Calculated properties

* AgAl6Ga8 [P-3]: r²SCAN principal EFG component Vzz at the Ag site 4.87 ×10²¹ V/m², electric field gradient asymmetry η at the silver nucleus 0.00, principal EFG component Vzz at the Al site -1.07 ×10²¹ V/m², electric field gradient asymmetry η at the aluminum nucleus 0.11, Al NQCC (absolute value) 3.78 MHz, highest pure quadrupole resonance frequency of aluminum 1.13 MHz
* SrMoO3 [P-1]: r2SCAN+U principal EFG component Vzz at the Sr site -3.23 ×10²¹ V/m², electric field gradient asymmetry η at the strontium nucleus 0.73, Sr NQCC (absolute value) 23.8 MHz, highest pure quadrupole resonance frequency of strontium 3.79 MHz